First-principles data

Formula & Space group & System & Theory & Result \\
\hline
InMgAgSe3 & Cm, no. 8 & electrons & HSE06 + spin-orbit coupling & thermopower S with 1e+18 carriers/cm³ at 900 K -401 μV/K; thermopower S with 1e+19 carriers/cm³ at 900 K -213 μV/K; thermopower S with 1e+20 carriers/cm³ at 900 K -77 μV/K \\
MnCs2I2Br4 & I4/mmm, no. 139 & - & r²SCAN + spin-orbit coupling & μ₀M_spin 0.11 T \\